Simulation summary

Formula, Space group, Functional, Result
NaNpTe2O8, P-1, r2SCAN meta-GGA, average Na Bader charge 0.91 e; average Np Bader charge 2.99 e; average Te Bader charge 2.43 e; average O Bader charge -1.09 e
GdInIr, #189, r2SCAN meta-GGA, average Gd Bader charge 1.55 e; average Ir Bader charge -1.74 e; average In Bader charge 0.19 e